First-principles data

BaPt3GeP (Cmcm)
functional: DFT-r2SCAN
DOS at E_F: 0.35 per eV per atom

ZnAu11Ba (C2/m)
functional: DFT-r2SCAN
DOS at E_F: 0.29 per eV per atom

Zn4Pt2Y (P42/mnm)
functional: DFT-r2SCAN
DOS at E_F: 0.33 per eV per atom

Ca3Sr6Ba2 (R-3m)
functional: DFT-r2SCAN
DOS at E_F: 0.77 per eV per atom

InSn2Se4 (I-42d)
functional: r2SCAN+rVV10
DOS at E_F: 0.25 per eV per atom

GaZn2Mg3 (P4/mmm)
functional: DFT-r2SCAN
DOS at E_F: 0.30 per eV per atom

Fe8Mn3CuO16 (R3m)
functional: r2SCAN+U
DOS at E_F: 0.13 per eV per atom

NiZr2Hf (Cmcm)
functional: DFT-r2SCAN
DOS at E_F: 1.09 per eV per atom

TaZr2HfN4 (P2/m)
functional: DFT-r2SCAN
DOS at E_F: 0.34 per eV per atom

Ga3IrCa2 (P63/mmc)
functional: DFT-r2SCAN
DOS at E_F: 0.39 per eV per atom

SnIrMg (Pnma)
functional: DFT-r2SCAN
DOS at E_F: 0.35 per eV per atom

Ti2HfAs2 (P4/mbm)
functional: DFT-r2SCAN
DOS at E_F: 0.44 per eV per atom

ordered Mn5Ge1.5Si1.5 (P-62m)
functional: DFT-r2SCAN
DOS at E_F: 0.37 per eV per atom

Ga3Zn2Y (P-1)
functional: DFT-r2SCAN
DOS at E_F: 0.26 per eV per atom

RuSbTe (Pmn21)
functional: DFT-r2SCAN
DOS at E_F: 0.48 per eV per atom

Mo5B2P (I4/mcm)
functional: DFT-r2SCAN
DOS at E_F: 0.61 per eV per atom

Mn5GaS8 (F-43m)
functional: DFT-r2SCAN
DOS at E_F: 0.41 per eV per atom

TiAmSi3O9 (P-6c2)
functional: r2SCAN+U
DOS at E_F: 0.32 per eV per atom

InZnPdIr (F-43m)
functional: DFT-r2SCAN
DOS at E_F: 0.42 per eV per atom

SbTe3 (Pmmm)
functional: r2SCAN+rVV10
DOS at E_F: 0.56 per eV per atom

InZr3N (C2/m)
functional: DFT-r2SCAN
DOS at E_F: 0.38 per eV per atom

Bi5Rh6Sr3 (Pmmn)
functional: DFT-r2SCAN
DOS at E_F: 0.63 per eV per atom

Ag2YLa (P4/mmm)
functional: DFT-r2SCAN
DOS at E_F: 0.65 per eV per atom

CuPd4Sb (Cmmm)
functional: DFT-r2SCAN
DOS at E_F: 0.41 per eV per atom

Ag5Zn4In (P4/mmm)
functional: DFT-r2SCAN
DOS at E_F: 0.23 per eV per atom

PaPb2Rb2S6 (C2/m)
functional: r2SCAN+rVV10
DOS at E_F: 0.48 per eV per atom

PdRhCoNb (Pmmm)
functional: DFT-r2SCAN
DOS at E_F: 0.40 per eV per atom

Ir3VCa2 (P63/mmc)
functional: DFT-r2SCAN
DOS at E_F: 0.61 per eV per atom

YTi2Ir3 (P4/mmm)
functional: DFT-r2SCAN
DOS at E_F: 0.24 per eV per atom

CoFe7 (C2/m)
functional: DFT-r2SCAN
DOS at E_F: 0.63 per eV per atom

AgRh5S8 (F-43m)
functional: DFT-r2SCAN
DOS at E_F: 0.40 per eV per atom

CuPd5Ca6 (Immm)
functional: DFT-r2SCAN
DOS at E_F: 0.26 per eV per atom